Simulation summary

Q: What does r2SCAN+rVV10 give for a rhombohedral MnTiO₃(0001)/rhombohedral MgTiO₃(0001) stack?
A: The work of separation is 2.57 J/m2, the shortest nearest-neighbor distance across the interface is 2.15 Å and the interfacial dipole is -0.0296 eV.

Q: What does r2SCAN+rVV10 give for a cubic ScAs(100)/cubic Mo(100) stack?
A: The work of separation is 2.81 J/m2, the shortest nearest-neighbor distance across the interface is 2.52 Å and the work function of ScAs minus that of Mo is 0.28 eV.

Task: estimate the r2SCAN+rVV10 result for the interface between Pb(001) and B-terminated Mo₂B(001).
Answer: work of separation 1.54 J/m2, Young's contact angle 0 deg and interfacial distance 1.87 Å

Task: estimate the r2SCAN+rVV10 result for an orthorhombic IrGe(101)/orthorhombic Cu₃Al(021) stack.
Answer: work of separation 2.87 J/m2, shortest nearest-neighbor distance across the interface 2.33 Å and work function of IrGe minus that of Cu₃Al 0.348 eV

Task: estimate the r2SCAN+rVV10 result for Fm-3m MgO(100) on P63/mmc YSF(10-10).
Answer: work of separation 0.47 J/m2, shortest nearest-neighbor distance across the interface 2.11 Å and interfacial dipole -0.58 eV

Q: What does r2SCAN+rVV10 give for Cmc21 Ca3Ti2O7(110) on Cmcm Ta3N5(110)?
A: The work of separation is 1.67 J/m2, the shortest nearest-neighbor distance across the interface is 1.93 Å and the interfacial dipole is -1.87 eV.

Task: estimate the r2SCAN+rVV10 result for a trigonal Ta₂C(011̄1)/hexagonal Pd₂Si(112̄1) stack.
Answer: work of separation 3.53 J/m2, shortest nearest-neighbor distance across the interface 1.98 Å and work function of Ta₂C minus that of Pd₂Si -0.50 eV

Q: What does r2SCAN+rVV10 give for a tetragonal Si₃Ge(112) [diamond structure (110)]/cubic CsBr(110) stack?
A: The work of separation is 0.32 J/m2, the shortest nearest-neighbor distance across the interface is 2.37 Å and the interfacial dipole is 2.33 eV.

Q: What does r2SCAN+rVV10 give for R-3m RbYS2(10-14) on P63/mmc WSe2(0001)?
A: The work of separation is 0.322 J/m2, the shortest nearest-neighbor distance across the interface is 3.50 Å and the interfacial dipole is -0.296 eV.

Q: What does r2SCAN+rVV10 give for an orthorhombic Ru₅Si₃(010)/tetragonal CoPt(001) stack?
A: The work of separation is 4.42 J/m2, the shortest nearest-neighbor distance across the interface is 2.27 Å and the work function of Ru₅Si₃ minus that of CoPt is 0.14 eV.

Q: What does r2SCAN+rVV10 give for a cubic RhSi(110)/cubic GaAs(110) stack (remark: this method failed a lab check: work of separation)?
A: The work of separation is 1.26 J/m2.

Q: What does r2SCAN+rVV10 give for an orthorhombic BiVO₄(010)/orthorhombic GeAsSe(001) stack?
A: The work of separation is 0.37 J/m2, the shortest nearest-neighbor distance across the interface is 3.03 Å and the interfacial dipole is 0.43 eV.

Q: What does r2SCAN+rVV10 give for a cubic Ti₃InN(111)/hexagonal V₂AlC(0001) stack?
A: The work of separation is 5.30 J/m2, the shortest nearest-neighbor distance across the interface is 2.77 Å and the work function of Ti₃InN minus that of V₂AlC is -0.353 eV.

Task: estimate the r2SCAN+rVV10 result for Pm-3m TmTl(111) on Pnma Ca2Sn(100) (remark: this method failed a lab check: work of separation).
Answer: work of separation 1.64 J/m2

Q: What does r2SCAN+rVV10 give for a cubic LaPt₂(100)/tetragonal SnO(001) stack (remark: this method failed a lab check: work of separation)?
A: The work of separation is 1.36 J/m2.

Task: estimate the r2SCAN+rVV10 result for a tetragonal CoPt(001)/tetragonal K₂HgO₂(001) stack (remark: this method failed a lab check: work of separation).
Answer: work of separation 0.50 J/m2

Q: What does r2SCAN+rVV10 give for a cubic NdSb(100)/cubic RbAu(100) stack (remark: this method failed a lab check: work of separation)?
A: The work of separation is 0.68 J/m2.

Q: What does r2SCAN+rVV10 give for a rhombohedral Ga₂O₃(0001)/tetragonal TeO₂(101) stack?
A: The work of separation is 1.29 J/m2, the shortest nearest-neighbor distance across the interface is 1.89 Å and the interfacial dipole is 1.11 eV.

Q: What does r2SCAN+rVV10 give for a cubic LuPd(110)/tetragonal AlInAs₂(112) [zincblende (110)] stack (remark: this method failed a lab check: work of separation)?
A: The work of separation is 1.94 J/m2.

Task: estimate the r2SCAN+rVV10 result for P-6m2 WN(0001) on P63/mmc MoS2(0001) (remark: this method failed a lab check: work of separation).
Answer: work of separation 1.72 J/m2

Q: What does r2SCAN+rVV10 give for an orthorhombic P(010)/trigonal BeF₂(101̄1) stack?
A: The work of separation is 0.219 J/m2, the shortest nearest-neighbor distance across the interface is 2.81 Å and the interfacial dipole is -0.419 eV.